DFT results

* B6 Cs4 Sb11 (No. 196), temperature: 300: r²SCAN share of the heat-carrying phonons' scattering that is by four-phonon collisions at 300 K by the Boltzmann equation in r2SCAN 8.0 %, free path beyond which half of the heat is carried at 300 K by the Boltzmann equation in r2SCAN 20.7 nm
* Mo1 N2 Ti1 (No. 194), temperature: 300, grain: 20: r²SCAN share of the heat-carrying phonons' scattering that is by four-phonon collisions at 300 K by the Boltzmann equation in r2SCAN 10.5 %, free path beyond which half of the heat is carried at 300 K by the Boltzmann equation in r2SCAN 14.4 nm
* Ge2 Mo1 (No. 180), temperature: 300: r²SCAN share of the heat-carrying phonons' scattering that is by four-phonon collisions at 300 K by the Boltzmann equation in r2SCAN 6.6 %, free path beyond which half of the heat is carried at 300 K by the Boltzmann equation in r2SCAN 19.4 nm, rise in the lattice thermal conductivity in r2SCAN at 300 K with one isotope of each element 8.9 %